Calculated properties

* ZnIn2SnSb4 (No. 121): HSE06+SOC undoped carriers of each sign (300 K) 1.1e+16 per cm³, undoped carriers of each sign (600 K) 3.3e+17 per cm³, undoped carriers of each sign (900 K) 2e+18 per cm³
* Ba2Se3S (No. 1): HSE06+SOC undoped carriers of each sign (900 K) 8.3e+15 per cm³
* Y2SnTe4 (No. 12): HSE06+SOC undoped carriers of each sign (600 K) 2.7e+16 per cm³, undoped carriers of each sign (900 K) 6.8e+17 per cm³
* Ga2SbP (No. 122): r2SCAN+SOC (remark: The undoped crystal's own electrons and holes change the coefficient by 10 μV/K or more up to 10¹⁸ per cm³ at 900 K, and the second set's often at heavier doping and lower temperature too. Those values hang on the gap, and on giving electrons and holes the same relaxation time. r2SCAN usually makes a gap too narrow. HSE06 gives these bands a gap of 1.53 eV) undoped carriers of each sign (600 K) 6.7e+14 per cm³, undoped carriers of each sign (900 K) 6.1e+16 per cm³
* CaAg2GeSe4 (I222): r2SCAN+SOC (remark: The undoped crystal's own electrons and holes change the coefficient by 10 μV/K or more up to 10¹⁸ per cm³ at 300 K, up to 10¹⁹ at 600 K and up to 10¹⁹ at 900 K, and the second set's often at heavier doping and lower temperature too. Those values hang on the gap, and on giving electrons and holes the same relaxation time. r2SCAN usually makes a gap too narrow. HSE06 gives these bands a gap of 0.63 eV) undoped carriers of each sign (300 K) 1.7e+17 per cm³, undoped carriers of each sign (600 K) 3.4e+18 per cm³, undoped carriers of each sign (900 K) 1.2e+19 per cm³
* SbS2 (No. 12): HSE06+SOC undoped carriers of each sign (900 K) 4.4e+16 per cm³
* CaLaON (No. 123): r2SCAN+SOC (remark: The undoped crystal's own electrons and holes change the coefficient by 10 μV/K or more up to 10¹⁹ per cm³ at 600 K and up to 10²⁰ at 900 K, and the second set's often at heavier doping and lower temperature too. Those values, of which some even have their sign reversed, hang on the gap, and on giving electrons and holes the same relaxation time. r2SCAN usually makes a gap too narrow. HSE06 gives these bands a gap of 0.90 eV) undoped carriers of each sign (300 K) 4.3e+16 per cm³, undoped carriers of each sign (600 K) 2.3e+18 per cm³, undoped carriers of each sign (900 K) 1.2e+19 per cm³
* BaCaZnSb2 (No. 36): r2SCAN+SOC (remark: The undoped crystal's own electrons and holes change the coefficient by 10 μV/K or more up to 10¹⁸ per cm³ at 300 K, up to 10¹⁹ at 600 K and up to 10¹⁹ at 900 K, and the second set's often at heavier doping and lower temperature too. Those values, of which some even have their sign reversed, hang on the gap, and on giving electrons and holes the same relaxation time. r2SCAN usually makes a gap too narrow. HSE06 gives these bands a gap of 0.36 eV) undoped carriers of each sign (300 K) 1e+17 per cm³, undoped carriers of each sign (600 K) 2.5e+18 per cm³, undoped carriers of each sign (900 K) 1e+19 per cm³
* K2PdSe2 (No. 71): HSE06+SOC undoped carriers of each sign (900 K) 1.2e+16 per cm³
* Mg3Hg2Se5 (No. 119): r2SCAN+SOC (remark: The undoped crystal's own electrons and holes change the coefficient by 10 μV/K or more up to 10¹⁸ per cm³ at 900 K, and the second set's often at heavier doping and lower temperature too. Those values hang on the gap, and on giving electrons and holes the same relaxation time. r2SCAN usually makes a gap too narrow. HSE06 gives these bands a gap of 1.35 eV) undoped carriers of each sign (600 K) 3e+15 per cm³, undoped carriers of each sign (900 K) 1.2e+17 per cm³
* Sr4CaTe5 (No. 139): r2SCAN+SOC undoped carriers of each sign (900 K) 9.8e+14 per cm³
* DyPdSb (No. 186): HSE06 undoped carriers of each sign (300 K) 8e+19 per cm³, undoped carriers of each sign (600 K) 1e+20 per cm³, undoped carriers of each sign (900 K) 1.4e+20 per cm³
* Tl2CdSnTe4 (No. 121): r2SCAN+SOC (remark: The undoped crystal's own electrons and holes change the coefficient by 10 μV/K or more up to 10¹⁸ per cm³ at 600 K and up to 10¹⁹ at 900 K, and the second set's often at heavier doping and lower temperature too. Those values, of which some even have their sign reversed, hang on the gap, and on giving electrons and holes the same relaxation time. r2SCAN usually makes a gap too narrow. HSE06 gives these bands a gap of 0.68 eV) undoped carriers of each sign (300 K) 9e+14 per cm³, undoped carriers of each sign (600 K) 3.3e+17 per cm³, undoped carriers of each sign (900 K) 3.5e+18 per cm³
* half-Heusler DyAuPb: r2SCAN+SOC (remark: The undoped crystal's own electrons and holes change the coefficient by 10 μV/K or more up to 10²⁰ per cm³ at 300 K, up to 10²⁰ at 600 K and up to 10²⁰ at 900 K, and the second set's often at heavier doping and lower temperature too. Those values, of which some even have their sign reversed, hang on the overlap, and on giving electrons and holes the same relaxation time. r2SCAN can close a real gap. In the DFT code and without spin-orbit coupling, HSE06 gives these bands no gap) undoped carriers of each sign (300 K) 7.2e+19 per cm³, undoped carriers of each sign (600 K) 1.1e+20 per cm³, undoped carriers of each sign (900 K) 1.5e+20 per cm³
* As2Se2S (No. 160): HSE06+SOC undoped carriers of each sign (600 K) 6.5e+15 per cm³, undoped carriers of each sign (900 K) 3.5e+17 per cm³
* zinc-blende GaP (No. 216): r2SCAN+SOC undoped carriers of each sign (900 K) 1.6e+15 per cm³